DFT results

According to GGA-PBEsol, LaNaGe2O6 [I-42m] has a cell volume V of 213.1 Å³, a number of formula units Z of 2 and a volume per atom of 10.66 Å³.
According to revPBE, Sn3La5 [P63/mcm] has a cell volume V of 569.0 Å³ and a number of formula units Z of 2.
According to r²SCAN, Ag2Mg3La [P6/mmm] has a cell volume V (Z = 3) of 418.9 Å³.
At the r²SCAN level, IrNi9Sc2 [P-6m2] shows a cell volume V (Z = 1) of 155.5 Å³.